Computed values

formula, symmetry, theory, remark, result
Mn3FeCo2Ni6, "Pmm2, No. 25", DFT (r2SCAN), doubtful: it relaxed to a cell whose proportions differ from the given one's by over 8%, volume of the conventional unit cell (Z = 1) 138.4 Å³
CaCd3, "Pm-3m, No. 221", DFT (PBE), -, unit cell volume (4 atoms) 102.0 Å³
GdPt9Cd2, "P4/mbm, No. 127", PBE+U, -, unit cell volume 435.4 Å³; number of formula units Z 2
NaCuNb2S4, P21/m, DFT (r2SCAN), -, volume of the unit cell 287.0 Å³; number of atoms in the cell 16
Zn3STeSe, "Cc, No. 9", DFT (PBEsol), -, unit-cell volume 548.3 Å³; number of formula units Z 4; volume per atom 22.85 Å³
TiSi2O6, C222, PET-OMat-S (machine-learned potential), -, cell volume (Z = 2) 288.3 Å³
langbeinite-type Tl2Ni2(SO4)3, -, r2SCAN+U, -, unit cell volume 985.0 Å³; number of formula units Z 4; volume per atom 12.96 Å³
Ba3Sr2Ca, "Cmmm, No. 65", PET-OMAD-S (machine-learned potential), -, conventional cell volume (Z = 2) 631.9 Å³